DFT results

r²SCAN run on AlN, Al-vacancy-assisted migration of Al-site Ga, triply negative finished: migration barrier within the (0 0 1) plane = 2.22 eV, energy of the highest-lying transition state in which the impurity atom moves = 1.96 eV, upper limit on E_mig for 3D diffusion = 2.52 eV
RPA+ on HSE06's orbitals run on HfO2, Mo migration by the interstitial mechanism, monoclinic, charge +2, unpaired electrons: 2 (remark: this method missed its lab check) finished: migration barrier along [1 0 1] = 3.02 eV
HSE run on ordered Hf0.5Zr0.5O2 [Pc], Sb_i diffusion, ordered ferroelectric, singly negative (remark: In r2SCAN a form with the displaced host atom further from the guest, or the host further rearranged, lies up to 0.4 eV below the lowest compact form) finished: migration barrier along [0 0 1] = 1.10 eV
HSE run on CaF2, Ca-vacancy-assisted migration of Ca-site Zn, fluorite-type, doubly negative (remark: this method missed its lab check) finished: barrier to long-range migration in 3D = 1.67 eV
HSE run on ZnSe, Ca_i diffusion, doubly positive (remark: this method missed its lab check) finished: barrier to long-range migration in 3D = 1.16 eV
HSE run on GaP [F-43m], Sc migration by the vacancy mechanism, zinc-blende, on Ga's site, paired with a vacancy of Ga, charge -3 finished: E_mig for 3D diffusion = 2.16 eV, energy of the highest-lying transition state in which the impurity atom moves = 0.37 eV
r2SCAN on a learned potential's paths run on In3S4 [Fd-3m], S migration by the vacancy mechanism, path: the easiest finished: Em = 0.94 eV
HSE run on hexagonal BeO [P6_3mc], Pt_i diffusion, wurtzite, net charge 0 finished: migration barrier within the (0 0 1) plane = 1.16 eV
r²SCAN run on tetragonal SnO2 [P4_2/mnm], Sn-vacancy-assisted migration of Sn-site Ta, rutile, triply negative finished: migration barrier along [0 0 1] = 3.66 eV, energy of the highest-lying transition state in which the impurity atom moves = 3.35 eV, upper limit on E_mig for 3D diffusion = 4.92 eV
RPA+ on HSE06's orbitals run on Al2O3, Si_i diffusion, corundum, net charge +4 (remark: r2SCAN's barrier changed by +0.51 eV from the smaller supercell to the larger, so it may not be converged in the cell's size; r2SCAN's value in the smaller cell, where this and the later corrections are taken, differs from the larger cell's by 0.51 eV; this method missed its lab check) finished: barrier to long-range migration in 3D = 3.35 eV
r²SCAN run on tetragonal TiO2 [P4_2/mnm], Cl_i diffusion, rutile, singly negative (remark: r2SCAN's barrier changed by +0.42 eV from the smaller supercell to the larger, so it may not be converged in the cell's size; In r2SCAN another form that isn't compact lies up to 0.5 eV below the one that the barrier counts from) finished: E_mig for 3D diffusion = 1.44 eV
r2SCAN on a learned potential's paths run on rhombohedral BiScS3 [R3c], S_i diffusion, path: the easiest finished: Em = 0.45 eV
r²SCAN run on SiC, Si-vacancy-assisted migration of Si-site As, 3C, net charge 0, unpaired electrons: 1 (remark: this method missed its lab check) finished: barrier to long-range migration in 3D = 4.34 eV
HSE run on GaAs, Be_i diffusion, doubly positive finished: E_mig for 3D diffusion = 0.74 eV
HSE run on trigonal SiO2 [P3_221], B_i diffusion, α-quartz, singly negative (remark: The r2SCAN search in the smaller supercell gave a path whose top lies 0.4 eV above this path's highest saddle in that same cell) finished: E_mig for 3D diffusion = 2.53 eV
RPA+ on r2SCAN's orbitals run on Ga2O3, Mg migration by the vacancy mechanism, β-phase, on Ga's site, paired with a vacancy of Ga, charge -4 (remark: The guest and the vacancy have formal charges of one sign, so they may repel, and be kept together only by the definition; this method missed its lab check) finished: migration barrier along [0 1 0] = 1.94 eV